r²SCAN run on La3(BO3)S3 in No. 2 finished: bulk over shear modulus = 2.18, longitudinal sound speed = 5.31 km/s, transverse sound speed = 2.84 km/s, mean sound speed = 3.17 km/s, Debye temperature = 352 K, minimum lattice thermal conductivity = 0.85 W/(m K)
r²SCAN run on SrCo2AsN in No. 63 (remark: metallic, and in good metals electrons carry most of the heat) finished: bulk over shear modulus = 1.47, longitudinal sound speed = 5.23 km/s, transverse sound speed = 3.13 km/s, mean sound speed = 3.46 km/s, Debye temperature = 420 K, minimum lattice thermal conductivity = 1.1 W/(m K)
r2SCAN+rVV10 run on MgCdTe2 in No. 156 finished: bulk over shear modulus = 3.14, longitudinal sound speed = 3.46 km/s, transverse sound speed = 1.64 km/s, mean sound speed = 1.84 km/s, Debye temperature = 169 K, minimum lattice thermal conductivity = 0.36 W/(m K)
r²SCAN run on Ta5Pd in No. 65 (remark: metallic, and in good metals electrons carry most of the heat) finished: bulk over shear modulus = 3.20, longitudinal sound speed = 4.28 km/s, transverse sound speed = 2.01 km/s, mean sound speed = 2.26 km/s, Debye temperature = 260 K, minimum lattice thermal conductivity = 0.69 W/(m K)
r²SCAN run on Sr2GaSn in P21/m (remark: metallic, and in good metals electrons carry most of the heat) finished: bulk over shear modulus = 1.37, longitudinal sound speed = 3.90 km/s, transverse sound speed = 2.37 km/s, mean sound speed = 2.62 km/s, Debye temperature = 244 K, minimum lattice thermal conductivity = 0.47 W/(m K)
r²SCAN run on ZrTi in No. 38 (remark: metallic, and in good metals electrons carry most of the heat) finished: bulk over shear modulus = 2.40, longitudinal sound speed = 5.31 km/s, transverse sound speed = 2.74 km/s, mean sound speed = 3.07 km/s, Debye temperature = 335 K, minimum lattice thermal conductivity = 0.80 W/(m K)
r²SCAN run on Mg5Ag5Zn2 in No. 166 (remark: metallic, and in good metals electrons carry most of the heat) finished: bulk over shear modulus = 2.75, longitudinal sound speed = 4.15 km/s, transverse sound speed = 2.05 km/s, mean sound speed = 2.31 km/s, Debye temperature = 261 K, minimum lattice thermal conductivity = 0.67 W/(m K)
r²SCAN run on LaMgAg2 in No. 194 (remark: metallic, and in good metals electrons carry most of the heat) finished: bulk over shear modulus = 2.67, longitudinal sound speed = 3.72 km/s, transverse sound speed = 1.86 km/s, mean sound speed = 2.08 km/s, Debye temperature = 215 K, minimum lattice thermal conductivity = 0.50 W/(m K)
r²SCAN run on Sr2Ag3ZnGa4 in No. 115 (remark: metallic, and in good metals electrons carry most of the heat) finished: bulk over shear modulus = 2.53, longitudinal sound speed = 3.80 km/s, transverse sound speed = 1.93 km/s, mean sound speed = 2.17 km/s, Debye temperature = 232 K, minimum lattice thermal conductivity = 0.55 W/(m K)
r²SCAN run on La2MgTiO6 in No. 12 finished: bulk over shear modulus = 1.90, longitudinal sound speed = 6.73 km/s, transverse sound speed = 3.74 km/s, mean sound speed = 4.17 km/s, Debye temperature = 540 K, minimum lattice thermal conductivity = 1.5 W/(m K)
r²SCAN run on La4Au3Al in No. 25 (remark: metallic, and in good metals electrons carry most of the heat) finished: bulk over shear modulus = 4.41, longitudinal sound speed = 3.04 km/s, transverse sound speed = 1.27 km/s, mean sound speed = 1.44 km/s, Debye temperature = 141 K, minimum lattice thermal conductivity = 0.34 W/(m K)
r²SCAN run on RbLu(SO4)2 in No. 13 finished: bulk over shear modulus = 1.50, longitudinal sound speed = 3.96 km/s, transverse sound speed = 2.35 km/s, mean sound speed = 2.61 km/s, Debye temperature = 322 K, minimum lattice thermal conductivity = 0.83 W/(m K)
r²SCAN run on BaCa(SeO4)2 in No. 148 finished: bulk over shear modulus = 1.99, longitudinal sound speed = 4.32 km/s, transverse sound speed = 2.37 km/s, mean sound speed = 2.64 km/s, Debye temperature = 319 K, minimum lattice thermal conductivity = 0.83 W/(m K)
r²SCAN run on La3Y2Co2 in No. 12 (remark: metallic, and in good metals electrons carry most of the heat) finished: bulk over shear modulus = 1.98, longitudinal sound speed = 3.17 km/s, transverse sound speed = 1.74 km/s, mean sound speed = 1.94 km/s, Debye temperature = 190 K, minimum lattice thermal conductivity = 0.40 W/(m K)
r²SCAN run on VCu4Zn5 in No. 123 (remark: metallic, and in good metals electrons carry most of the heat) finished: bulk over shear modulus = 2.61, longitudinal sound speed = 4.90 km/s, transverse sound speed = 2.47 km/s, mean sound speed = 2.77 km/s, Debye temperature = 353 K, minimum lattice thermal conductivity = 1.0 W/(m K)
r²SCAN run on FePd2Pt9 in No. 123 (remark: metallic, and in good metals electrons carry most of the heat) finished: bulk over shear modulus = 3.18, longitudinal sound speed = 4.34 km/s, transverse sound speed = 2.04 km/s, mean sound speed = 2.30 km/s, Debye temperature = 277 K, minimum lattice thermal conductivity = 0.77 W/(m K)
r2SCAN+U run on ZnMnO2 in Pna21 finished: bulk over shear modulus = 4.18, longitudinal sound speed = 5.92 km/s, transverse sound speed = 2.52 km/s, mean sound speed = 2.85 km/s, Debye temperature = 365 K, minimum lattice thermal conductivity = 1.1 W/(m K)
r²SCAN run on Ta4InC2As in No. 187 (remark: metallic, and in good metals electrons carry most of the heat) finished: bulk over shear modulus = 1.86, longitudinal sound speed = 5.11 km/s, transverse sound speed = 2.86 km/s, mean sound speed = 3.18 km/s, Debye temperature = 385 K, minimum lattice thermal conductivity = 0.99 W/(m K)
r²SCAN run on La3PtIn11 in P4/mmm (remark: metallic, and in good metals electrons carry most of the heat) finished: bulk over shear modulus = 1.86, longitudinal sound speed = 3.64 km/s, transverse sound speed = 2.04 km/s, mean sound speed = 2.27 km/s, Debye temperature = 228 K, minimum lattice thermal conductivity = 0.49 W/(m K)
r²SCAN run on FeSi-type RuSi in P213 finished: bulk over shear modulus = 1.96, longitudinal sound speed = 6.74 km/s, transverse sound speed = 3.72 km/s, mean sound speed = 4.14 km/s, Debye temperature = 524 K, minimum lattice thermal conductivity = 1.4 W/(m K)
r²SCAN run on MnNi2Zn in No. 225 (remark: metallic, and in good metals electrons carry most of the heat) finished: bulk over shear modulus = 2.06, longitudinal sound speed = 5.69 km/s, transverse sound speed = 3.09 km/s, mean sound speed = 3.44 km/s, Debye temperature = 449 K, minimum lattice thermal conductivity = 1.3 W/(m K)
r²SCAN run on Mn5Ir in Cmmm (remark: metallic, and in good metals electrons carry most of the heat) finished: bulk over shear modulus = 1.39, longitudinal sound speed = 4.80 km/s, transverse sound speed = 2.91 km/s, mean sound speed = 3.21 km/s, Debye temperature = 396 K, minimum lattice thermal conductivity = 1.0 W/(m K)
r²SCAN run on VMo4 in C2/m (remark: metallic, and in good metals electrons carry most of the heat) finished: bulk over shear modulus = 2.28, longitudinal sound speed = 6.56 km/s, transverse sound speed = 3.45 km/s, mean sound speed = 3.86 km/s, Debye temperature = 465 K, minimum lattice thermal conductivity = 1.2 W/(m K)
r²SCAN run on CaMgPd2In4 in No. 38 (remark: metallic, and in good metals electrons carry most of the heat) finished: bulk over shear modulus = 2.71, longitudinal sound speed = 3.93 km/s, transverse sound speed = 1.96 km/s, mean sound speed = 2.20 km/s, Debye temperature = 234 K, minimum lattice thermal conductivity = 0.56 W/(m K)
r²SCAN run on ScNi4Pt in F-43m (remark: metallic, and in good metals electrons carry most of the heat) finished: bulk over shear modulus = 2.05, longitudinal sound speed = 5.53 km/s, transverse sound speed = 3.00 km/s, mean sound speed = 3.35 km/s, Debye temperature = 429 K, minimum lattice thermal conductivity = 1.2 W/(m K)
r2SCAN+U run on CuFeF6 in No. 148 finished: bulk over shear modulus = 0.81, longitudinal sound speed = 4.71 km/s, transverse sound speed = 3.22 km/s, mean sound speed = 3.51 km/s, Debye temperature = 457 K, minimum lattice thermal conductivity = 1.2 W/(m K)
r2SCAN+rVV10 run on SrTeSe2 in No. 6 finished: bulk over shear modulus = 1.80, longitudinal sound speed = 3.38 km/s, transverse sound speed = 1.91 km/s, mean sound speed = 2.12 km/s, Debye temperature = 203 K, minimum lattice thermal conductivity = 0.41 W/(m K)
r²SCAN run on Mn2Co2Al7 in No. 12 (remark: metallic, and in good metals electrons carry most of the heat) finished: bulk over shear modulus = 1.46, longitudinal sound speed = 7.12 km/s, transverse sound speed = 4.26 km/s, mean sound speed = 4.72 km/s, Debye temperature = 588 K, minimum lattice thermal conductivity = 1.5 W/(m K)
r²SCAN run on ScGe2TaO8 in No. 119 finished: bulk over shear modulus = 2.35, longitudinal sound speed = 7.50 km/s, transverse sound speed = 3.91 km/s, mean sound speed = 4.37 km/s, Debye temperature = 583 K, minimum lattice thermal conductivity = 1.7 W/(m K)
r²SCAN run on Sc2MoMn3 in C2/m (remark: metallic, and in good metals electrons carry most of the heat) finished: bulk over shear modulus = 1.62, longitudinal sound speed = 4.94 km/s, transverse sound speed = 2.88 km/s, mean sound speed = 3.19 km/s, Debye temperature = 370 K, minimum lattice thermal conductivity = 0.90 W/(m K)
r²SCAN run on Mg2Ag3Al in No. 65 (remark: metallic, and in good metals electrons carry most of the heat) finished: bulk over shear modulus = 2.29, longitudinal sound speed = 4.49 km/s, transverse sound speed = 2.36 km/s, mean sound speed = 2.64 km/s, Debye temperature = 304 K, minimum lattice thermal conductivity = 0.77 W/(m K)
r²SCAN run on Sr4Mg3Ag2 in No. 12 (remark: metallic, and in good metals electrons carry most of the heat) finished: bulk over shear modulus = 2.30, longitudinal sound speed = 3.14 km/s, transverse sound speed = 1.65 km/s, mean sound speed = 1.84 km/s, Debye temperature = 170 K, minimum lattice thermal conductivity = 0.34 W/(m K)